First-principles data

Task: estimate the r2SCAN result for ORb₂Se₂Zn₂ in C2/m, no. 12 (+2% [100] uniaxial strain).
Answer: lowest Γ-point phonon frequency excluding acoustic modes (imaginary reported as negative) 68.61 cm⁻¹, average high-frequency dielectric constant 4.363 and orientationally averaged refractive index in the long-wavelength limit 2.089